Simulation summary

[r2SCAN+rVV10] Li4PoTe [P4/mmm]: volume of the conventional unit cell (6 atoms) = 141.0 Å³